Computed values

Crystal, Space group, Method, Volume per atom [Å³ per atom]
MnTh2S5, "C2/c, monoclinic", r2SCAN+rVV10, 21.8